[r2SCAN+U] triclinic Mn2V3SbP6O24 [P1, no. 1]: K/G = 2.63, v_l = 7.76 km/s, shear wave velocity = 3.90 km/s, mean acoustic wave velocity = 4.38 km/s, Debye temperature θ_D = 562 K, amorphous limit of the lattice thermal conductivity = 1.6 W m⁻¹ K⁻¹
[r2SCAN] Zn2GaAl3 [C2/m] (remark: metallic, and in good metals electrons carry most of the heat): K/G = 3.83, v_l = 4.79 km/s, shear wave velocity = 2.11 km/s, mean acoustic wave velocity = 2.38 km/s, Debye temperature θ_D = 283 K, amorphous limit of the lattice thermal conductivity = 0.80 W m⁻¹ K⁻¹
[r2SCAN] Co3InSnS2 [R-3m]: K/G = 1.58, v_l = 5.35 km/s, shear wave velocity = 3.14 km/s, mean acoustic wave velocity = 3.48 km/s, Debye temperature θ_D = 416 K, amorphous limit of the lattice thermal conductivity = 1.0 W m⁻¹ K⁻¹
[r2SCAN] tetragonal Ta-Mo-Pd compound Ta6MoPd [I4/mmm, no. 139] (remark: metallic, and in good metals electrons carry most of the heat): K/G = 2.59, v_l = 4.63 km/s, shear wave velocity = 2.34 km/s, mean acoustic wave velocity = 2.62 km/s, Debye temperature θ_D = 302 K, amorphous limit of the lattice thermal conductivity = 0.78 W m⁻¹ K⁻¹
[r2SCAN] tetragonal La-Au-Zn-Sn compound La2Au3Zn4Sn [P-4m2, no. 115] (remark: metallic, and in good metals electrons carry most of the heat): K/G = 4.65, v_l = 3.43 km/s, shear wave velocity = 1.40 km/s, mean acoustic wave velocity = 1.59 km/s, Debye temperature θ_D = 171 K, amorphous limit of the lattice thermal conductivity = 0.45 W m⁻¹ K⁻¹
[r2SCAN] WPt9Al2 [P4/mmm] (remark: metallic, and in good metals electrons carry most of the heat): K/G = 2.58, v_l = 4.58 km/s, shear wave velocity = 2.31 km/s, mean acoustic wave velocity = 2.60 km/s, Debye temperature θ_D = 314 K, amorphous limit of the lattice thermal conductivity = 0.84 W m⁻¹ K⁻¹
[r2SCAN+rVV10] tetragonal thallium mercury tin telluride Tl2HgSnTe4 [I-42m, no. 121]: K/G = 1.84, v_l = 2.42 km/s, shear wave velocity = 1.36 km/s, mean acoustic wave velocity = 1.51 km/s, Debye temperature θ_D = 141 K, amorphous limit of the lattice thermal conductivity = 0.28 W m⁻¹ K⁻¹
[r2SCAN+U] YMnF5 [C2/c]: K/G = 2.89, v_l = 5.92 km/s, shear wave velocity = 2.88 km/s, mean acoustic wave velocity = 3.23 km/s, Debye temperature θ_D = 386 K, amorphous limit of the lattice thermal conductivity = 1.0 W m⁻¹ K⁻¹
[r2SCAN] SrCa2RhO6 [P21/c]: K/G = 2.05, v_l = 6.24 km/s, shear wave velocity = 3.40 km/s, mean acoustic wave velocity = 3.79 km/s, Debye temperature θ_D = 473 K, amorphous limit of the lattice thermal conductivity = 1.3 W m⁻¹ K⁻¹
[r2SCAN] monoclinic BaTiAs2O8 [C2/m, no. 12]: K/G = 1.45, v_l = 5.09 km/s, shear wave velocity = 3.05 km/s, mean acoustic wave velocity = 3.38 km/s, Debye temperature θ_D = 410 K, amorphous limit of the lattice thermal conductivity = 1.0 W m⁻¹ K⁻¹
[r2SCAN] LiTlO2 [I41/amd]: K/G = 2.21, v_l = 4.04 km/s, shear wave velocity = 2.15 km/s, mean acoustic wave velocity = 2.40 km/s, Debye temperature θ_D = 312 K, amorphous limit of the lattice thermal conductivity = 0.89 W m⁻¹ K⁻¹
[r2SCAN] orthorhombic Al3Cu2IrZr2Hf [Amm2, no. 38] (remark: metallic, and in good metals electrons carry most of the heat): K/G = 1.99, v_l = 5.39 km/s, shear wave velocity = 2.96 km/s, mean acoustic wave velocity = 3.29 km/s, Debye temperature θ_D = 384 K, amorphous limit of the lattice thermal conductivity = 0.96 W m⁻¹ K⁻¹